DFT results

r2SCAN+rVV10 run on monoclinic ZrTaS₄ (P2/m) finished: 4d-projected electron count per Zr site in the occupied bands = 2.7, 5d-projected electron count per Ta site in the occupied bands = 3.7, 3p-projected electron count per S site in the occupied bands = 4.5, centre of gravity of the occupied S 3p states with respect to the Fermi energy = -3.83 eV
DFT-LDA run on tetragonal HfZr₃O₈ (I4̄2m) finished: computed minimum direct band gap = 4.120 eV
r2SCAN meta-GGA run on quadruple perovskite CaCu₃Ru₄O₁₂, (100) surface plane, top layer CaCu₃O₄, then 2 O finished: work function = 4.09 eV
DFT (PBEsol) run on orthorhombic SrBiAgSe₃ (Cmcm) finished: computed minimum direct band gap = 1.202 eV
r2SCAN meta-GGA run on tetragonal Ba₂FeTaO₆ (P4/mmm) (remark: not the ground state) finished: E_f = -2.92 eV/atom
HSE06 hybrid DFT run on HfO₂ glass, interstitial C (remark: this method failed its lab check; a learned potential made the glass) finished: standard deviation of the (+4/+2) charge transition level above the VBM across sites = 0.20 eV, standard deviation of the (+2/0) charge transition level above the VBM across sites = 0.35 eV, standard deviation of the (0/-2) charge transition level above the VBM across sites = 0.17 eV, standard deviation of the (-2/-4) charge transition level above the VBM across sites = 0.50 eV, standard deviation of the (+2/-2) charge transition level above the VBM across sites = 0.18 eV, standard deviation of the (+2/-4) charge transition level above the VBM across sites = 0.13 eV
r2SCAN+SOC run on cubic Pd₇Pb (Fm3̄m), under an applied pressure of 8 GPa finished: computed VBM–CBM gap = 0.00 eV
r2SCAN meta-GGA run on tetragonal SrIrPtGa₂ (P4/nmm) finished: interband part of Im ε(ω) at a photon energy of 3 eV = 8.2, interband part of Im ε(ω) at a photon energy of 5 eV = 4.7
r2SCAN meta-GGA run on Rh3In3Ga (R-3m) finished: colour parameter L* = 79, CIELAB a* = 2, b* = 7, CIE 1976 a,b chroma = 7
rVV10 run on triclinic PdPtSn₂S₈ (P1̄), +3.6% (100) biaxial strain finished: wavenumber of the lowest-lying optical phonon at the Brillouin zone centre (negative if imaginary) = 68.36 cm^-1
r2SCAN meta-GGA run on tetragonal Fe₁₁Ru₅ (P4/mmm) finished: atomic volume = 12.6 Å³/atom
PBEsol+DMFT run on tetragonal Ti₂Fe₂Ir₂SnAl (P4̄m2), uniaxial strain ∥ [110]: -1% finished: maximum dynamically screened moment of a d shell in the paramagnetic state = 0.710 μB, max. instantaneous d moment = 1.794 μB, ratio of the quasiparticle effective mass to the band mass = 2.050